First-principles data

compound; theory; result
SiO2(100) [P4_12_12] on top of CdSnP2(110) [I-42d]; r²SCAN+rVV10; minimum distance across the interface d_min 1.62 Å
FeCo(110) [Pm-3m] on top of CdF2(110) [Fm-3m]; r²SCAN+rVV10; "minimum distance across the interface d_min 2.10 Å; dipole-induced potential shift at the interface 1.12 eV"
Pnma TiSi(210) on C2/m Ni3Sn4(100); r²SCAN+rVV10; minimum distance across the interface d_min 2.15 Å
R-3m Y2C(0001) on Fm-3m ZrO2(111); r²SCAN+rVV10; "minimum distance across the interface d_min 2.59 Å; dipole-induced potential shift at the interface 0.79 eV"
V(110) [Im-3m] on top of Dy2O2Te(101) [I4/mmm]; r²SCAN+rVV10; "minimum distance across the interface d_min 1.98 Å; dipole-induced potential shift at the interface 3.38 eV"
PdAs2(100) [Pa-3] on top of CdZnTe2(100) [P-4m2] [zincblende (110)]; r²SCAN+rVV10; "minimum distance across the interface d_min 2.44 Å; dipole-induced potential shift at the interface 0.167 eV"
P213 RhSi(110) on I4mm BaSrTi2O6(100) [perovskite (110)]; r²SCAN+rVV10; "minimum distance across the interface d_min 1.64 Å; dipole-induced potential shift at the interface 1.28 eV"
Ba2In2O5(100) [Ima2] on top of InGaSb2(112) [P-4m2] [zincblende (110)]; r²SCAN+rVV10; minimum distance across the interface d_min 1.82 Å
LaZn5(10-10) [P6/mmm] on top of MgBr2(0001) [P-3m1], lattice match 2; r²SCAN+rVV10; "minimum distance across the interface d_min 2.95 Å; dipole-induced potential shift at the interface 0.710 eV"
PtTe2(0001) [P-3m1] on top of LaNbO4(22-1) [C2/c]; r²SCAN+rVV10; "minimum distance across the interface d_min 2.74 Å; dipole-induced potential shift at the interface 0.0681 eV"
Pd(100) [Fm-3m] on top of IrAs3(100) [Im-3]; r²SCAN+rVV10; "minimum distance across the interface d_min 2.31 Å; dipole-induced potential shift at the interface 0.00 eV"
R-3m GeSb2Te4(0001) on R-3m B(10-11); r²SCAN+rVV10; minimum distance across the interface d_min 2.29 Å
PdAs2(110) [Pa-3] on top of MgGeO3(010) [C2/c]; r²SCAN+rVV10; "minimum distance across the interface d_min 2.03 Å; dipole-induced potential shift at the interface 0.68 eV"
P42/mnm IrO2(110) on Fm-3m SrO(100); r²SCAN+rVV10; "minimum distance across the interface d_min 1.94 Å; dipole-induced potential shift at the interface 2.79 eV"
Ti(10-11) [P6_3/mmc] on top of Bi2OS2(001) [P4/nmm]; r²SCAN+rVV10; minimum distance across the interface d_min 2.29 Å
P63/mmc Pt2B(0001) on Fm-3m MgO(100), fit 2; r²SCAN+rVV10; "minimum distance across the interface d_min 2.44 Å; dipole-induced potential shift at the interface 1.70 eV"